Computed values

[DFT (PBEsol)] HfTiNbGe (P4mm): volume of the unit cell = 68.79 Å³, number of atoms in the cell = 4